DFT results

Within r²SCAN, ZrTi2Ni2 (P4/mbm) is found to have a σ_abs/V for a small spherical nanoparticle in water at λ = 400–700 nm of 13 μm²/μm³ and a σ_abs/V for a small spherical nanoparticle in water at λ = 700–1350 nm of 4.0 μm²/μm³. Vac_O in delafossite copper aluminum oxide (R-3m) was studied in HSE06 (remark: further charges may be stable), where its trap level E_t − E_v (2+/+) equals 0.29 eV, its trap depth E_c − E_t (2+/+) equals 3.20 eV, its trap level E_t − E_v (+/0) equals 0.98 eV and its trap depth E_c − E_t (+/0) equals 2.50 eV. C14H12BF2NO2 (Cc) was studied in r2SCAN+rVV10, where its abs(C_Q) for N equals 1.60 MHz and its highest NQR transition frequency for N equals 1.46 MHz. TiFe5 (Cmmm) was studied in r²SCAN, where its mean net atomic charge of Ti from Bader analysis equals 1.23 e and its mean net atomic charge of Fe from Bader analysis equals -0.25 e. Within GW (G0W0 from HSE06), BeH2 (I-42d) (-3.6% uniaxial strain along [100], other dimensions held) is found to have a computed minimum direct energy gap of 8.940 eV. Zr4STe7 (P3m1) was studied in r2SCAN+rVV10, where its computed band gap E_g equals 0.00 eV. Within ωB97X, SrPbS2 (P4/mmm) is found to have a computed band gap E_g of 5.30 eV. Within r2SCAN+rVV10 with HSE06 band edges, Pnnm FeP2(010) on Fm-3m Rb2PbCl6(111) is found to have a valence band step from the substrate to the film of 1.33 eV and a conduction band step from the substrate to the film of 0.669 eV. V3WRu2 (P4/mmm) was studied in r²SCAN, where its magnetic moment equals 0.11 μB per atom. Within r2SCAN+U, Mn3O2F4 (P2_1/c) is found to have a formation energy of -2.55 eV per atom. Mn_i migration in alumina (Al2O3) (corundum, +3 charge state, unpaired electrons: 2) was studied in HSE06 (remark: If the spin changes on the way, to 4 unpaired electrons, the barrier in r2SCAN could be as low as 2.45 eV; In HSE06 the form with 4 unpaired electrons is 0.11 eV lower, and its own barrier is 2.27 eV; this method missed its lab check), where its migration energy for three-dimensional diffusion equals 3.63 eV. Li3Ca2TaO6 (C2/m) was studied in r2SCAN shifted to the HSE06 gap, where its lowest photon energy with direct absorption coefficient α_dir ≥ 1 μm⁻¹ equals 6.26 eV, its computed excess of the optical onset over the energy gap equals 0.19 eV, its lowest photon energy with direct absorption coefficient α_dir ≥ 10 μm⁻¹ equals 6.45 eV, its absorption coefficient at 589 nm from direct transitions equals 0.00 per μm and its ideal PCE at 0.5 μm absorber thickness (direct transitions only) equals 0.0 %. CsCO2N6 (P2_1/c) was studied in r²SCAN, where its effective mass of holes in a direction inclined at 8° to [10−1] equals 3.4 m_0 and its effective mass of holes in a direction inclined at 17° to [101] equals 5.0 m_0. Within a hydrogen-like model (on r2SCAN's band mass), Zn_i in c-indium oxide (remark: a hydrogen-like estimate) is found to have a donor transition level below the conduction band minimum of 0.03 eV and a deepest defect level measured from the nearest band edge of 0.10 eV. the WSSe/MoS2 vdW heterojunction was studied in HSE06 with r2SCAN's spin-orbit shift, where its computed band gap E_g of the bottom layer equals 2.074 eV and its computed band gap E_g of the top layer equals 1.904 eV. K on Au's site in K5AuP2 (P63/mmc) (in the growth that favours it most) was studied in r2SCAN+rVV10 with HSE06 band edges (remark: further charges may be stable), where its defect formation energy E^f for a mid-gap Fermi level equals 0.93 eV.